First-principles data

## CaLaNi6Pd2B2 (P6/mmm)
r2SCAN results
main component V_zz of the EFG tensor at Pd: -5.35 ×10²¹ V/m²
palladium electric field gradient (EFG) asymmetry parameter: 0.00
absolute value of the nuclear quadrupole coupling constant of palladium: 85.4 MHz
highest NQR transition frequency for Pd: 25.6 MHz
main component V_zz of the EFG tensor at B: -0.48 ×10²¹ V/m²
boron electric field gradient (EFG) asymmetry parameter: 0.00

## Ta12O29 (C2/m)
r2SCAN results
first moment of the normalized tantalum partial phonon density of states: 187 1/cm
first moment of the normalized oxygen partial phonon density of states: 442 1/cm

## chalcopyrite CdSnAs2
HSE06 results
computed electronic band gap: 0.28 eV
lab value: band gap = 0.26 eV (chalcopyrite)

## Zr2RhCu (Amm2)
r2SCAN results
main component V_zz of the EFG tensor at Rh: 6.60 ×10²¹ V/m²
rhodium electric field gradient (EFG) asymmetry parameter: 0.76
main component V_zz of the EFG tensor at Cu: 4.48 ×10²¹ V/m²
copper electric field gradient (EFG) asymmetry parameter: 0.24
absolute value of the nuclear quadrupole coupling constant of copper: 23.8 MHz
highest NQR transition frequency for Cu: 12.0 MHz

## Li3AlN2 (Ia-3), Li interstitial
HSE06 results
(+1/0) thermodynamic transition level above the valence band edge: 4.08 eV
(+1/0) thermodynamic transition level below the conduction band edge: 0.07 eV

## ordered In0.75Al0.25Sb (P-43m)
r²SCAN and r²SCAN+rVV10 results
ω_LO,max: 300 1/cm

## Sc6MgSn (P4/mmm)
r2SCAN results
average volume per atom: 23.6 A^3/atom

## Dy2O3 (Ia-3), Sb substitutional on Dy, 8a site at (0, 0, 0)
r²SCAN with HSE06 band edges results
remark: 4f levels left out
(+2/0) thermodynamic transition level above the valence band edge: 3.12 eV
(+2/0) thermodynamic transition level below the conduction band edge: 2.36 eV
(0/-2) thermodynamic transition level above the valence band edge: 4.54 eV
(0/-2) thermodynamic transition level below the conduction band edge: 0.94 eV

## K3La2YO6 (C2/m)
HSE06 results
computed electronic band gap: 5.24 eV

## AgInSeS (Cc), Sr substitutional on Ag
HSE06 results
(+1/0) thermodynamic transition level above the valence band edge: 1.21 eV
(+1/0) thermodynamic transition level below the conduction band edge: 0.01 eV

## Ca2Ni15Cu2 (R-3m)
r2SCAN results
m(Ca): -0.05 μB

## PbPaCl6 (P-31c)
r²SCAN+rVV10 results
spontaneous magnetization: 0.048 T

## C12H10CuN12 (P-1)
r²SCAN+rVV10 results
width of the fully spin-polarized energy window below the VBM: 0.04 eV
opposite-spin conduction band edge above the CBM: 1.67 eV

## NbMoCr4 (F-43m)
r2SCAN results
CIE 1976 lightness: 84
CIE 1976 a* coordinate: -1
CIELAB b*: 1
CIELAB chroma C*: 1

## Ca2ZnN2 (001)/InGaAs2 (100) [zincblende (110)]
r²SCAN+rVV10 results
ideal work of separation (W_sep): 0.73 J/m2
closest atomic contact across the interface: 2.26 Å
interfacial dipole: -2.34 eV

## Sr3BiO3Cl3 (Pnma), at 300 K
r2SCAN results
lattice thermal conductivity along the a axis: 1.2 W/(m K)
lattice thermal conductivity along the b axis: 1.3 W/(m K)
lattice thermal conductivity along the c axis: 0.65 W/(m K)

## Sr2Ag3Zn (Fmmm)
r2SCAN results
VLT (10 nm film): 38 %
bandwidth of hyperbolic dispersion: 0.00 eV
average imaginary part of the interband relative permittivity (800–2500 nm): 18

## WVO4 (Pmn21)
HSE06 results
average DOS within approximately ±0.4 eV of the Fermi level: 0.108 states/eV per atom
electron spin polarization in an energy window around E_F: 32.53 %
largest local spin magnetic moment μ_spin: 1.517 μB

## Cu2Te2O5Br2 (P-4)
r2SCAN results
first moment of the normalized copper partial phonon density of states: 193 1/cm
first moment of the normalized tellurium partial phonon density of states: 173 1/cm
first moment of the normalized bromine partial phonon density of states: 95 1/cm
first moment of the normalized oxygen partial phonon density of states: 425 1/cm

## BeGe20Si10N40 (Pm)
HSE06 results
computed electronic band gap: 3.92 eV

## Ba2LaAg5S6 (C2/m)
r2SCAN results
bulk elastic modulus: 55 GPa

## Sc(SH)S (Cmc21)
HSE06 results
computed electronic band gap: 2.28 eV

## Ag3RhF8 (C222)
r2SCAN results
shear modulus G: 9.0 GPa
Young's modulus: 24.6 GPa
Poisson coefficient: 0.37
density: 4.83 g/cc
bulk modulus B: 27.2 GPa
universal anisotropy index (5G_V/G_R + K_V/K_R − 6): 2.8

## As0.21S0.79 glass
r²SCAN+D3 results
remark: a learned potential made the glass
form. energy: 0.019 eV/atom

## KZnRuCl6 (P312)
HSE06 results
max. abs. magnetic moment per Ru atom (within atomic spheres): 0.75 μB

## Ca2YInO (P4/mmm)
r2SCAN results
shear modulus G: 53.8 GPa
Young's modulus: 127 GPa
Poisson coefficient: 0.18
density: 4.47 g/cc
bulk modulus B: 66.6 GPa
universal anisotropy index (5G_V/G_R + K_V/K_R − 6): 0.14

## Au6SnSb (I4/mmm)
r2SCAN results
interband imaginary permittivity ε″ at 3 eV: 12
interband imaginary permittivity ε″ at 5 eV: 5.0

## LaGe (Cmcm)
r2SCAN results
remark: without LO-TO splitting
highest phonon wavenumber at q = 0 (without LO–TO splitting): 181 1/cm

## Bi3AsO4F4 (P1)
HSE06+D3(BJ) results
average volume per atom: 16.8 A^3/atom

## Ca3LaCr2Ti2O12 (Pm)
r2SCAN results
shear modulus G: 102 GPa
Young's modulus: 260 GPa

## Al4SiO7 (Pmn21)
r2SCAN results
shear modulus G: 30 GPa
Young's modulus: 78 GPa

## MgMnBr6 (P312)
WC results
minimum optical phonon frequency ω_min at the Γ point (imaginary modes negative): 56.40 1/cm